DFT results

formula, symmetry, method, result
AuSbO4, Cmmm, r2SCAN+rVV10, nearest neighbours (Sb–O) 1.98 Å; nearest neighbours (Au–O) 1.99 Å
Ba3SrIr, Cc, r2SCAN+rVV10, nearest neighbours (Ba–Ir) 2.87 Å; nearest neighbours (Sr–Ir) 2.94 Å
GdKFr2I6, Fm-3m, r2SCAN+rVV10, nearest neighbours (Gd–I) 3.02 Å; nearest neighbours (K–I) 3.27 Å; nearest neighbours (Fr–I) 4.45 Å
CrSi4O10, P-1, r2SCAN+U, nearest neighbours (Si–O) 1.60 Å; nearest neighbours (Cr–O) 1.75 Å